Calculated properties

Formula; Symmetry; Method; Average in-plane hole effective mass (HSE06) [m₀]
lithium bisulfide (LiSH); P4/nmm; HSE06; 1.60